Simulation summary

NiHg4 (space group Im-3m)
functional: DFT (PBEsol)
unit cell volume (Z = 2): 219.6 Å³
volume per atom: 21.96 Å³

In2PtSc (space group I4/mmm)
functional: DFT (r2SCAN)
cell volume (Z = 4): 325.6 Å³